[DFT-HSE06] Ga2O3 glass, Mo_{Ga} center, mean over sites (remark: this method missed its lab check; a learned potential made the glass): vertical level above valence band (charge +3 to +2) = 3.01 eV, vertical level below conduction band (charge +3 to +2) = 0.74 eV, vertical level above valence band (charge +2 to +3) = 0.55 eV, vertical level below conduction band (charge +2 to +3) = 3.20 eV, vertical level above valence band (charge +1 to +2) = 1.18 eV, vertical level below conduction band (charge +1 to +2) = 2.57 eV
[DFT-HSE06] amorphous Si4O5N2, Ti on Si's site, mean over sites (remark: this method missed its lab check in oxides; a learned potential made the glass; HSE06 spreads holes too much in silica): vertical level above valence band (charge 0 to -1) = 5.13 eV, vertical level below conduction band (charge 0 to -1) = 0.33 eV, vertical level above valence band (charge -1 to 0) = 2.36 eV, vertical level below conduction band (charge -1 to 0) = 3.09 eV, vertical level above valence band (charge -2 to -1) = 2.64 eV, vertical level below conduction band (charge -2 to -1) = 2.89 eV